DFT results

[r2SCAN+rVV10] trigonal FRhS (P3m1, #156), T/K = 600: phonon frequency at which cumulative κ_lat reaches 50% of the total = 95 1/cm, phonon frequency at which cumulative κ_lat reaches 90% of the total = 165 1/cm
[HSE06 with spin–orbit coupling] Sb2Te3 (P-3m1), electrons: Seebeck coefficient α for a doping density of 1e+18/cm³ at 900 K = -28 μV K⁻¹, Seebeck coefficient α for a doping density of 1e+19/cm³ at 900 K = -153 μV K⁻¹, Seebeck coefficient α for a doping density of 1e+20/cm³ at 900 K = -168 μV K⁻¹, Seebeck coefficient α for a doping density of 1e+21/cm³ at 900 K = -123 μV K⁻¹
[r2SCAN+rVV10] film of cubic RuAl(100) on cubic Cs₂TeBr₆(100): shortest film–substrate distance = 2.55 angstrom, interface dipole potential = 0.64 eV
[r2SCAN meta-GGA] rhombohedral Be₈CoTi₃ (R3m, #160): ω_p = 0.58 eV, √⟨v_F²⟩ = 1.94 ×10⁵ m/s, resistivity–mean free path product (ρλ) = 316 ×10⁻¹⁶ Ω m², lowest plasma frequency ω_p = 0.46 eV, max. plasma freq. = 0.75 eV, product of resistivity and electron mean free path along the most favourable axis = 204 ×10⁻¹⁶ Ω m²